PET-MAD-S 1.6 (machine-learned potential) gives BaSrAuAs (F-43m) a unit-cell volume (Z = 4) of 475.0 Å³.